Calculated properties

Compound	Space group	Theory	Energy of mixing from InN and ScN in the F-43m structure [meV/atom]
ScInN2	P-4m2	RPA@r2SCAN	4.931